Q: What does r²SCAN+rVV10 give for Ge2Te3 [F222]?
A: The net moment is 0.00 μB/formula unit.

Task: estimate the r²SCAN+rVV10 result for strontium platinum hydride (SrPtH4) [C2/c].
Answer: total spin moment per formula unit 0.00 μB

Q: What does r2SCAN meta-GGA give for AlSb [F-43m]?
A: The total magnetic moment is 0.00 μB/formula unit.

Q: What does r²SCAN+rVV10 give for BaSb2P [C2/m]?
A: The magnetic moment per formula unit is 0.00 μB.

Q: What does r2SCAN meta-GGA give for the Ti-Ir-Au-Al compound Ti2Ir2Au2Al [Amm2] (remark: the magnetic order is undecided)?
A: The magnetic moment per formula unit is 0.00 μB.

Task: estimate the r2SCAN meta-GGA result for NaSrRuTcO6 [R3].
Answer: magnetic moment 0.00 μB per formula unit

Task: estimate the GGA-PBE result for KBaCuO3 [Imm2].
Answer: total spin moment 0.33 μB/formula unit

Task: estimate the r2SCAN meta-GGA result for AgPbCuMn2Te4 [Cmc2_1].
Answer: total spin moment 0.00 μB per formula unit

Q: What does r²SCAN+U+rVV10 give for potassium vanadium molybdenum fluoride (KVMoF6) [Pmmm]?
A: The magnetic moment is 0.00 μB per formula unit.

Q: What does r2SCAN meta-GGA give for the La-Cd-In compound La4Cd3In [R-3m]?
A: The total spin moment per formula unit is 1.91 μB.

Task: estimate the r2SCAN meta-GGA result for the La-Cu-In compound La2CuIn3 [Pmm2].
Answer: magnetic moment 0.4 μB per formula unit

Q: What does r2SCAN meta-GGA give for the V-Cr-Pt compound VCrPt2 [P4/mmm] (remark: doubtful: the run may have ended in a false, metastable or unconverged electronic or spin state; other calculations of this phase find no net moment)?
A: The net magnetic moment per formula unit is 3.31 μB.

Task: estimate the GGA-PBEsol result for Hf2SnV2Se10 [P-3m1] (remark: another spin order may be lower).
Answer: total magnetic moment 2.27 μB per formula unit

Q: What does r²SCAN+U give for Co3(C2O4)(SeO3)2 [C2/m]?
A: The total magnetic moment is 0.00 μB per formula unit.

Q: What does GGA-PBEsol give for magnesium chromium hydride (MgCrH6) [R-3] (remark: another spin order may be lower)?
A: The total spin moment per formula unit is 2.05 μB.

Task: estimate the r²SCAN+SOC result for potassium manganese hydride (K2MnH6) [Fm-3m] (remark: other calculations of this phase find no net moment).
Answer: total magnetic moment 3.00 μB/formula unit

Q: What does revPBE give for the Ru-Co compound RuCo5 [P2/m] (remark: another spin order may be lower)?
A: The total magnetic moment is 8.60 μB/formula unit.

Q: What does GGA-PBEsol give for the Mg-Zr-Co compound MgZr3Co4 [C2/m] (remark: another spin order may be lower)?
A: The magnetic moment is 1.90 μB/formula unit.

Task: estimate the r2SCAN meta-GGA result for the Fe-Pt compound FePt8 [I4/mmm].
Answer: magnetic moment 5.93 μB/formula unit

Task: estimate the r²SCAN+U result for Sr3Fe3SbSi2O14 [P321].
Answer: net magnetic moment 5.00 μB per formula unit

Task: estimate the r²SCANh result for calcium zinc beryllium oxide (Ca8Zn7BeO16) [Cm].
Answer: total spin moment 0.00 μB per formula unit

Task: estimate the r²SCAN+rVV10 result for barium platinum hydride (BaPtH6) [R-3m].
Answer: total spin moment 0.00 μB per formula unit

Task: estimate the r2SCAN meta-GGA result for Sc2AlN3 [R3m].
Answer: total spin moment per formula unit 0.00 μB

Task: estimate the r²SCAN+SOC result for the Ti-Ir-Pt-Fe compound TiIrPtFe [Pmmm] (remark: another spin order may be lower).
Answer: net magnetic moment per formula unit 2.69 μB

Q: What does r2SCAN meta-GGA give for barium zinc oxide (BaZn2O3) [Immm]?
A: The total spin moment is 0.00 μB/formula unit.

Task: estimate the r²SCAN+rVV10 result for barium cadmium beryllium telluride (Ba2CdBeTe4) [I-42m].
Answer: magnetic moment 0.00 μB per formula unit

Q: What does PBEsol+SOC give for lutetium nickel oxide (Lu2NiO4) [Fmmm]?
A: The magnetic moment is 0.00 μB per formula unit.

Task: estimate the r²SCAN+rVV10 result for NbP2S6 [P1].
Answer: total spin moment per formula unit 1.00 μB

Task: estimate the GGA-PBEsol result for the Fe-Mn-Ni compound Fe6Mn5Ni [Immm] (remark: doubtful; another spin order may be lower).
Answer: magnetic moment per formula unit 1.76 μB

Q: What does r2SCAN meta-GGA give for Cs2UO4 [I4/mmm]?
A: The magnetic moment is 0.00 μB per formula unit.

Task: estimate the HSE06+D3 result for InAlCl4 [I41/a].
Answer: net moment 0.00 μB per formula unit

Q: What does r²SCAN+D3(BJ) give for niobium vanadium telluride (Nb3VTe8) [R-3m] (remark: not the ground state)?
A: The magnetic moment is 2.72 μB per formula unit.